Calculated properties

At the r²SCAN level, SrPdGa₄ (No. 63) shows a mean Bader basin volume (Sr) of 17.9 Å³, a mean Bader basin volume (Pd) of 20.9 Å³ and a mean Bader basin volume (Ga) of 19.7 Å³.

According to r²SCAN, Sc₄NbN₅ (No. 71) has a mean Bader basin volume (Sc) of 8.6 Å³, a mean Bader basin volume (Nb) of 11.3 Å³ and a mean Bader basin volume (N) of 13.1 Å³.

At the r²SCAN level, Sc2TaIr9 (P4/mmm) shows a mean Bader basin volume (Sc) of 8.7 Å³, a mean Bader basin volume (Ta) of 10.9 Å³ and a mean Bader basin volume (Ir) of 16.8 Å³.

According to r²SCAN, Zr₄C₂S (No. 166) has a mean Bader basin volume (Zr) of 15.8 Å³, a mean Bader basin volume (C) of 15.1 Å³ and a mean Bader basin volume (S) of 21.2 Å³.

At the r²SCAN level, FePd₂Pt₆ (No. 136) shows a mean Bader basin volume (Fe) of 9.6 Å³, a mean Bader basin volume (Pd) of 13.9 Å³ and a mean Bader basin volume (Pt) of 16.1 Å³.

At the r²SCAN+rVV10 level, RbFeNbTe₃ (No. 11) shows a mean Bader basin volume (Rb) of 28.5 Å³, a mean Bader basin volume (Fe) of 14.3 Å³, a mean Bader basin volume (Nb) of 15.6 Å³ and a mean Bader basin volume (Te) of 38.5 Å³.

At the r²SCAN level, YCuIn (No. 189) shows a mean Bader basin volume (Y) of 16.4 Å³, a mean Bader basin volume (Cu) of 21.0 Å³ and a mean Bader basin volume (In) of 25.3 Å³.

At the r²SCAN level, Li3EuMnN3 (R-3) shows a mean Bader basin volume (Li) of 3.1 Å³, a mean Bader basin volume (Eu) of 17.5 Å³, a mean Bader basin volume (Mn) of 10.5 Å³ and a mean Bader basin volume (N) of 17.5 Å³.

At the r²SCAN level, Ba₂BiO₄ (No. 1) shows a mean Bader basin volume (Ba) of 25.4 Å³, a mean Bader basin volume (Bi) of 14.4 Å³ and a mean Bader basin volume (O) of 16.0 Å³.

According to r²SCAN, GeSi2As4 (I-42m) has a mean Bader basin volume (Ge) of 19.3 Å³, a mean Bader basin volume (Si) of 15.3 Å³ and a mean Bader basin volume (As) of 26.6 Å³.

At the r²SCAN level, Cs₃Ca₄F₁₂ (No. 229) shows a mean Bader basin volume (Cs) of 32.2 Å³, a mean Bader basin volume (Ca) of 11.7 Å³ and a mean Bader basin volume (F) of 16.9 Å³.

At the r²SCAN+rVV10 level, C₂₃H₁₄N₂ (No. 4) shows a mean Bader basin volume (C) of 10.4 Å³, a mean Bader basin volume (H) of 6.7 Å³ and a mean Bader basin volume (N) of 13.0 Å³.